Computed values

| Formula | Space group | Functional | Average QTAIM charge of La [e] | Average QTAIM charge of In [e] | Average QTAIM charge of Se [e] |
|---|---|---|---|---|---|
| La3InSe2 | Immm | r2SCAN+rVV10 | 1.50 | -1.59 | -1.46 |